DFT results

When KCoScCl6 [C2, no. 5] is calculated with r²SCAN+U+rVV10, the total magnetic moment per atom is 0.33 μB/atom.
We ran r²SCAN+U+rVV10 on CsRbFe2I8 [C2/m, no. 12] and found that its total magnetic moment per atom is 0.00 μB/atom.
When Pb2Ga2S5 [Pbca, no. 61] is calculated with r²SCAN+rVV10, the total magnetic moment per atom is 0.00 μB/atom.
We ran HSE06 on LiMg8Mn2ScV3O15 [Cm, no. 8] and found that its total magnetic moment per atom is 0.00 μB/atom.
We ran r2SCAN on KLiU2S4 [Cmcm, no. 63] and found that its total magnetic moment per atom is 0.75 μB/atom.
When Sc2CrRe3 [R-3m, no. 166] is calculated with r2SCAN, the total magnetic moment per atom is 0.00 μB/atom.
When Y3RuSb6 [P21] is calculated with r²SCAN+rVV10, the total magnetic moment per atom is 0.00 μB/atom.
We ran r2SCAN on TaWC2 [P63/mmc, no. 194] and found that its total magnetic moment per atom is 0.00 μB/atom.
When CeCu4Al8 [I4/mmm, no. 139] is calculated with r²SCAN+rVV10, the total magnetic moment per atom is 0.00 μB/atom.
We ran PBE0 on Yb2Ni12P7 [P-6] and found that its total magnetic moment per atom is 0.00 μB/atom.
We ran r2SCAN on YCr2Fe2 [I4/mmm] and found that its total magnetic moment per atom is 0.24 μB/atom.
We ran LAK on Co7Sn [Fm-3m, no. 225] (under uniaxial strain of +0.8% in the [110] direction) and found that its total magnetic moment per atom is 1.54 μB/atom.
We ran r2SCAN on Ba2RhPt4Sb3 [P-4m2] and found that its total magnetic moment per atom is 0.13 μB/atom.
When TaV2Al4 [I4/mmm, no. 139] is calculated with r2SCAN, the total magnetic moment per atom is 0.00 μB/atom.
We ran PBE0-1/3 on BaMnSb2O8 [C2/m, no. 12] (uud state) and found that its total magnetic moment per atom is 0.08 μB/atom.